Simulation summary

- marcasite-type NiSb<sub>2</sub>, 121Sb Mössbauer spectrum: r²SCAN isomer shift against InSb (Sb) -0.91 mm/s, quadrupole coupling (Sb) -4.81 mm/s, field gradient Vzz (Sb) 11.0 ×10²¹ V/m², field gradient's asymmetry (Sb) 0.05
- Pd<sub>4</sub>Au<sub>3</sub>Sb in I4/mmm, 121Sb Mössbauer spectrum: r²SCAN isomer shift against InSb (Sb) 0.79 mm/s, quadrupole coupling (Sb) -2.62 mm/s, field gradient Vzz (Sb) 5.99 ×10²¹ V/m², field gradient's asymmetry (Sb) 0.00